PBEsol+DMFT gives FeInPb [Ima2, No. 46] an electronic heat capacity coefficient γ of 46.95 mJ/(mol K²).
PBEsol+DMFT gives AlFeRuZr [F-43m, No. 216] an electronic heat capacity coefficient γ of 19.764 mJ/(mol K²).
PBEsol+DMFT predicts that Hf2Se4Te2V [P3m1, No. 156] has an electronic heat capacity coefficient γ of 20.619 mJ/(mol K²).
PBEsol+DMFT gives A15 Nb3Ge [Pm-3n] an electronic heat capacity coefficient γ of 18.660 mJ/(mol K²). As measured, it has a Sommerfeld coefficient of 30 mJ/(mol K²) (A15).